crystal  space group  method  result
tetragonal GeSb₂Se₂Te₂  #119  DFT (PBEsol)  volume of the conventional unit cell 399.2 Å³; number of atoms in the cell 14
L10 NiFe  -  EAM (force field)  unit cell volume (2 atoms) 22.67 Å³
YIn4N5  I-4m2  HSE06 hybrid DFT  cell volume (Z = 2) 319.6 Å³
cubic MgCdCo₄O₈  #216  DFT (PBE)  conventional cell volume 574.6 Å³; number of formula units Z 4
rhombohedral Ti₄IrNi₃  #166  HSE03  volume of the unit cell (hexagonal axes) 329.8 Å³; number of atoms in the cell 24
tetragonal InAgO  #123  RPBE  unit cell volume 57.35 Å³; number of formula units Z 1
BaCaHf2O6  Pmm2  CHGNet 0.3.0 (machine-learned potential)  cell volume (10 atoms) 144.9 Å³
Ta3W  Immm  PET-OMat-S (machine-learned potential)  cell volume V (8 atoms) 141.5 Å³